Computed values

1. monoclinic NbSnCl$_7$ (Cm, monoclinic): r²SCAN+rVV10 calculated E$_{gap}$ 1.93 eV